Simulation summary

According to r²SCAN, MgAg3Zn2 (No. 65) has a cell volume of 194.9 Å³ and a number of formula units Z of 2.
According to r²SCAN, Hf3Si2N6 (No. 164) has a cell volume (11 atoms) of 128.7 Å³.
According to PET-OMAD-S (machine-learned potential), BAlAsSb (No. 160) has a cell volume (hexagonal axes, 12 atoms) of 243.8 Å³.
At the GGA-PBEsol level, Ca2MgAu (No. 65) shows a cell volume of 210.4 Å³ and a number of formula units Z of 2.
At the r²SCAN level, Cu2CrSiS4 (No. 121) shows a cell volume (Z = 2) of 291.4 Å³.
At the SevenNet-0 (machine-learned potential) level, SnPtO4 (No. 65) shows a cell volume of 146.7 Å³ and a number of atoms in the cell of 12.
According to r²SCAN, Ti5Pd4P4 (No. 87) has a cell volume (Z = 2) of 376.2 Å³ and a volume per atom of 14.47 Å³.
At the HSEsol level, RaCd18Zn17Se36 (No. 115) shows a cell volume of 1840 Å³, a number of formula units Z of 1 and a volume per atom of 25.55 Å³.
According to r²SCAN, CrTh2N3 (No. 71) has a cell volume of 175.7 Å³, a number of formula units Z of 2 and a volume per atom of 14.64 Å³.
At the r²SCAN level, Ni2PtAl2Si (No. 164) shows a cell volume (Z = 1) of 74.82 Å³.
According to HSE, Al3NiPt (No. 156) has a cell volume (Z = 1) of 73.86 Å³.
According to rSCAN, Ti3Rh (No. 225) (remark: not the ground state) has a cell volume (Z = 4) of 251.7 Å³.